DFT results

PbCd₂HfO₆ in #146 by r²SCAN -> mean atomic volume 13.2 Å³ per atom
Mg₂TaVO₆ in #146 by r²SCAN+U and HSE06 -> maximum longitudinal piezoelectric stress coefficient 0.71 C m⁻², largest longitudinal piezoelectric charge coefficient 3.8 pC/N, largest piezoelectric shear constant d 7.2 pC/N, magnitude of the hydrostatic piezoelectric coefficient d_h 0.5 pC/N, highest longitudinal piezoelectric coefficient g 19.9 mV m/N, maximum k_t² 0.9 %
Ag₃BiO₃ in #80, Ag_Bi, 8b position, fractional coordinates 0.1, 0.78, 0.63, equilibrated with the material's decomposition products by r²SCAN with HSE06 band edges -> defect formation energy of the -2 charge state for E_F at the valence band edge 3.19 eV, defect formation energy of the -3 charge state for E_F at the valence band edge 5.97 eV, defect formation energy of the -4 charge state for E_F at the valence band edge 8.57 eV
I-42d AgGaS2(101) on Pa-3 RuSe2(100) by r²SCAN+rVV10 -> separation work 0.71 J/m2, minimum interfacial distance 2.42 Å, interfacial dipole 0.74 eV
Cu₂Au₈Ge in #71 by r²SCAN -> size of the Ge NMR quadrupolar coupling C_Q 15.9 MHz, frequency of the uppermost Ge NQR line 2.64 MHz
Pr2Cu2O5 in Pbam, at 300 K by r²SCAN -> phonon frequency below which 50% of the heat is carried for a grain size of 100 nm 76 cm-1, phonon frequency below which 90% of the heat is carried for a grain size of 100 nm 306 cm-1
C₂H₆N₁₀O₂ in #2, -2% biaxial strain parallel to (001) by r²SCAN+D3(BJ) (remark: doubtful) -> hole conductivity effective mass (directional harmonic mean) 3.868 m_e
Ga₂Se₅ in #12 by r²SCAN+SOC -> σ/τ in the direction of maximum conductivity at zero doping and T = 900 K 0.0034 ×10¹⁸ per Ω m s, undoped σ/τ along the second-best conducting axis at 900 K 0.0011 ×10¹⁸ per Ω m s, undoped electrical conductivity over relaxation time along the third principal axis at 900 K 0.00057 ×10¹⁸ per Ω m s